First-principles data

crystal  symmetry  system  theory  result
NaCaNi₄As₄  P4/nmm  element: Ni  PBEsol, harmonic  ratio of upper to lower edge frequency of the lowest phonon band gap (PBEsol, 1 if no gap) 1; PBEsol zero-point energy 31.0 meV/atom; harmonic lattice entropy at 298 K from PBEsol phonons 338 J/(mol K); isochoric heat capacity at T = 298 K from harmonic lattice dynamics (DFT-PBEsol) 235 J/(mol K); average Ni vibrational frequency (PBEsol) 161 1/cm; Ni RMS thermal displacement per Cartesian direction at 298 K from PBEsol 0.110 Å
LaZn₂Sn₂  I4/mmm  -  PBEsol, harmonic  ratio of upper to lower edge frequency of the lowest phonon band gap (PBEsol, 1 if no gap) 1.49; PBEsol zero-point energy 20.4 meV/atom; harmonic lattice entropy at 298 K from PBEsol phonons 221.5 J/(mol K)
KAsH₂  C2  element: K  PBEsol, harmonic  ratio of upper to lower edge frequency of the lowest phonon band gap (PBEsol, 1 if no gap) 1.96; PBEsol zero-point energy 98.7 meV/atom; harmonic lattice entropy at 298 K from PBEsol phonons 120.8 J/(mol K); isochoric heat capacity at T = 298 K from harmonic lattice dynamics (DFT-PBEsol) 71.6 J/(mol K); average K vibrational frequency (PBEsol) 94 1/cm
NaAgBi₂S₄  C2/m  element: Ag  PBEsol, harmonic  ratio of upper to lower edge frequency of the lowest phonon band gap (PBEsol, 1 if no gap) 1; PBEsol zero-point energy 25.4 meV/atom; harmonic lattice entropy at 298 K from PBEsol phonons 318.4 J/(mol K); average Ag vibrational frequency (PBEsol) 60 1/cm; PBEsol ⟨F⟩ of Ag 26 N/m; Ag RMS thermal displacement per Cartesian direction at 0 K from PBEsol 0.054 Å
PrAlO3  R-3c  -  PBEsol, harmonic  ratio of upper to lower edge frequency of the lowest phonon band gap (PBEsol, 1 if no gap) 1; PBEsol zero-point energy 70.1 meV/atom; harmonic lattice entropy at 298 K from PBEsol phonons 89.0 J/(mol K)
Cs₂BaI₄  Cc  -  PBEsol, harmonic  ratio of upper to lower edge frequency of the lowest phonon band gap (PBEsol, 1 if no gap) 1; PBEsol zero-point energy 10.7 meV/atom; harmonic lattice entropy at 298 K from PBEsol phonons 414.4 J/(mol K); isochoric heat capacity at T = 298 K from harmonic lattice dynamics (DFT-PBEsol) 173.6 J/(mol K)
Ra3Ba  P63/mmc  -  PBEsol, harmonic  ratio of upper to lower edge frequency of the lowest phonon band gap (PBEsol, 1 if no gap) 1; PBEsol zero-point energy 8.1 meV/atom; harmonic lattice entropy at 298 K from PBEsol phonons 260.8 J/(mol K)
RbBe₃H₇  P1  -  PBEsol, harmonic  ratio of upper to lower edge frequency of the lowest phonon band gap (PBEsol, 1 if no gap) 1.04; PBEsol zero-point energy 152.7 meV/atom; harmonic lattice entropy at 298 K from PBEsol phonons 138 J/(mol K); isochoric heat capacity at T = 298 K from harmonic lattice dynamics (DFT-PBEsol) 132 J/(mol K)
In₂Si₂O₇  C2/m  -  PBEsol, harmonic  ratio of upper to lower edge frequency of the lowest phonon band gap (PBEsol, 1 if no gap) 1.02; PBEsol zero-point energy 82.1 meV/atom; harmonic lattice entropy at 298 K from PBEsol phonons 191 J/(mol K)
LiVO3  Cmce  -  PBEsol, harmonic  ratio of upper to lower edge frequency of the lowest phonon band gap (PBEsol, 1 if no gap) 1.04; PBEsol zero-point energy 75.1 meV/atom; harmonic lattice entropy at 298 K from PBEsol phonons 93.5 J/(mol K)
CsHg  R3̄m  -  PBEsol, harmonic  ratio of upper to lower edge frequency of the lowest phonon band gap (PBEsol, 1 if no gap) 1; PBEsol zero-point energy 7.9 meV/atom; harmonic lattice entropy at 298 K from PBEsol phonons 134.0 J/(mol K); isochoric heat capacity at T = 298 K from harmonic lattice dynamics (DFT-PBEsol) 49.6 J/(mol K)
RbKNaSb  F4̄3m  element: Na  PBEsol, harmonic  ratio of upper to lower edge frequency of the lowest phonon band gap (PBEsol, 1 if no gap) 1.19; PBEsol zero-point energy 16.4 meV/atom; harmonic lattice entropy at 298 K from PBEsol phonons 198.0 J/(mol K); average Na vibrational frequency (PBEsol) 114 1/cm; PBEsol ⟨F⟩ of Na 19 N/m; Na RMS thermal displacement per Cartesian direction at 0 K from PBEsol 0.0863 Å
La₄O₂N₂Se  R3m  -  PBEsol, harmonic  ratio of upper to lower edge frequency of the lowest phonon band gap (PBEsol, 1 if no gap) 1.05; PBEsol zero-point energy 40.6 meV/atom; harmonic lattice entropy at 298 K from PBEsol phonons 266.4 J/(mol K)
TiBeSi  P6₃/mmc  -  PBEsol, harmonic  ratio of upper to lower edge frequency of the lowest phonon band gap (PBEsol, 1 if no gap) 1.58; PBEsol zero-point energy 69.1 meV/atom; harmonic lattice entropy at 298 K from PBEsol phonons 51.3 J/(mol K)
LaAu2  I4/mmm  -  PBEsol, harmonic  ratio of upper to lower edge frequency of the lowest phonon band gap (PBEsol, 1 if no gap) 1; PBEsol zero-point energy 14.2 meV/atom; harmonic lattice entropy at 298 K from PBEsol phonons 159.0 J/(mol K)
Na₃Mg₂Cd₄P₅  R3̄m  -  PBEsol, harmonic  ratio of upper to lower edge frequency of the lowest phonon band gap (PBEsol, 1 if no gap) 1; PBEsol zero-point energy 30.8 meV/atom; harmonic lattice entropy at 298 K from PBEsol phonons 517 J/(mol K)